DFT results

Ru, at 3 GPa by PBEsol -> lattice constant a 2.681 Å, c-axis lattice parameter 4.238 Å, calculated density 12.72 g/cc, ⟨dNN⟩ 2.624 Å, shortest Ru–X distance (X in the first shell) 2.624 Å, longest Ru–neighbour distance in the first coordination sphere 2.681 Å; vs experiment: Ru (hexagonal close packed, P63/mmc) at ambient pressure: density = 12.2 g/cm³; Ru (hexagonal, P63/mmc) at ambient pressure: a = 2.71, c = 4.28 Å
orthorhombic ThTiN3 in Pbam by r2SCAN -> atomic volume 12.7 A^3/atom
tetragonal Zr2Ir in I4/mcm by r²SCAN+rVV10 -> lowest plasma frequency ωp along any direction 3.41 eV, free-carrier plasma frequency along the direction where it is highest 3.50 eV, rms Fermi velocity 3.01 10⁵ m/s, bulk resistivity times mean free path, ρ0λ 13.9 10⁻¹⁶ Ω m², ρ × λ (best axis) 13.0 10⁻¹⁶ Ω m², (ρλ)_max (worst axis) 14.4 10⁻¹⁶ Ω m²
hexagonal GdPtP in P-6m2 by r2SCAN -> largest atomic magnetic moment 7.09 μ_B, μ_0M_s 1.45 T, modulus of the electron spin polarization P(EF) 16 %, lowest energy among non-FM spin configurations, referenced to FM 21 meV per magnetic atom